formula, symmetry, system, theory, γel [mJ/(mol K²)]
Co4Pt, I4/m, -, PBEsol+DMFT, 67.80
cubic NbCo2Ag, Fm-3m, -, PBEsol+DMFT, 6.084
rhombohedral TaNb2C2, R-3m, -, PBEsol+DMFT, 4.315
monoclinic CoPd2Ni6, C2/m, -, PBEsol+DMFT, 223.83
tetragonal Ru2CoPt4Cu, P4/mmm, ε_biax = -1% in the (001) plane, PBEsol+DMFT, 79.224
TiFe2Si3, Cmmm, -, PBEsol+DMFT, 11.178
orthorhombic RuC2, Pmmn, -, PBEsol+DMFT, 5.985
Ti2Ru3RhAl2, I-4m2, -, PBEsol+DMFT, 10.128